Calculated properties

Formula, Symmetry, Functional, Number of electrons in occupied 4p states per Ga atom, Barycentre of the filled part of the Ga 4p band referenced to the Fermi energy [eV]
Ga2CoMn, "I4/mmm, no. 139", DFT-r2SCAN, 2.5, -4.27